Simulation summary

r²SCAN+rVV10 gives RbMgI3 in P63/mmc a formation energy from the elements of -1.41 eV per atom. PBEsol predicts that TiSiC<sub>2</sub> in #160 (remark: without LO-TO splitting) has a highest optical phonon frequency at Γ of 755 1/cm. HSE06, on the structure from r²SCAN, of the electrons alone, at long wavelengths predicts that RbClO2 in Cmcm has an optical birefringence from the HSE06 hybrid functional of 0.200 and a n (HSE06) of 1.544. Measurements on HfO2 (phase not stated) find a density of 10.01 g/cm³ and a cohesive energy of 7.815 eV per atom (heats of formation). PBE gives hafnium(IV) oxide (HfO<sub>2</sub>) in #29 a calculated density of 10.21 g/cm3, a signed distance to the hull of all other phases (positive above) of 31 meV atom⁻¹ and an energy of cohesion of 7.65 eV per atom. MACE-MPA-0 (machine-learned potential) gives antiperovskite Ca<sub>3</sub>NSb (uniaxial strain ε = +2.4% along [001]) an energy difference ΔE with respect to the unstrained lattice of 3.802 meV atom⁻¹ and an applied uniaxial stress (σ > 0 for tension) of 2.153 GPa. Measurements on BeS (F-43m) find a bulk modulus of 105 GPa. PBEsol predicts that zinc-blende BeS in F-43m has a compression modulus of 97 GPa. As measured, CrS (C2/c) has an ordered moment of 3.4 μB (for Cr, 77 K). r²SCAN+rVV10 predicts that chromous sulfide (CrS) in #63 (remark: the magnetic order is undecided) has a maximum local magnetic moment of 3.21 μB, a magnetization of 0.00 T and an absolute value of the spin polarization at E<sub>F</sub> of 0.0 %. r2SCAN predicts that Cs<sub>2</sub>Cu<sub>3</sub>CdSe<sub>4</sub> in #115 has a cell volume per atom of 25.8 A^3/atom.